HfTiMo2O10 (P-1) was studied in DFT-r2SCAN, where its cell volume (14 atoms) equals 213.7 Å³ and its volume per atom equals 15.27 Å³.
cubic Na2O (No. 225) was studied in DFT (LDA), where its conventional cell volume equals 159.5 Å³, its number of atoms in the cell equals 12 and its volume per atom equals 13.29 Å³.